Simulation summary

KNb13O33 (Pmmm) was studied in DFT (PBEsol), where its unit-cell volume (Z = 1) equals 706.9 Å³ and its volume per atom equals 15.04 Å³.
Ba3P3O10Cl (Pca21) was studied in r2SCAN meta-GGA, where its unit-cell volume (68 atoms) equals 1136 Å³ and its volume per atom equals 16.70 Å³.
Within r²SCAN+rVV10, KNp2Se6 (Immm) is found to have a unit-cell volume (18 atoms) of 501.3 Å³.
Within MACE-MPA-0+D3(BJ) (machine-learned potential), K3Al2GaSb3H3 (Cm) is found to have a unit-cell volume of 597.9 Å³ and a number of formula units Z of 2.
CsRb4F5 (C2/m) was studied in r2SCAN meta-GGA, where its unit-cell volume equals 466.2 Å³, its number of atoms in the cell equals 20 and its volume per atom equals 23.31 Å³.
Fe4O5 (Cmcm) was studied in r²SCAN+U, where its unit-cell volume equals 361.4 Å³ and its number of formula units Z equals 4.
InGaBSb3 (Cc) was studied in PET-MAD-S 1.6 (machine-learned potential), where its unit-cell volume equals 630.3 Å³ and its number of atoms in the cell equals 24.
Within PET-OMat-S (machine-learned potential), SrAuZn2Ga (I4mm) is found to have a unit-cell volume (10 atoms) of 214.7 Å³ and a volume per atom of 21.47 Å³.